{"compound": "Be2Zn4S2TeSe3", "space_group": "C2", "method": "MGGAC", "average electron effective mass [m_e]": 0.27}